Computed values

We ran r²SCAN+rVV10 on Mg2Pt9Ir (P4/mmm) and found that its volume of the conventional unit cell (12 atoms) is 179.7 Å³.
We ran r2SCAN on AlB2-type LuB2 and found that its volume of the conventional unit cell is 33.59 Å³ and its number of atoms in the cell is 3.